DFT results

r²SCAN with HSE06 band edges predicts that P on Ga's site in Ca3Ga2P4 (C2/c) (remark: further charges may be stable) has an emission bandwidth at 300 K for hole capture by a center of charge -2 of 0.37 eV.

r²SCAN+rVV10 with HSE06 band edges gives Se-site N (NSe) in AgK2As3Se6 (No. 14) (Wyckoff 4e, x = 0.22, y = 0.09, z = 0.92) an emission linewidth at 300 K for electron capture by the 0 charge state of 0.22 eV.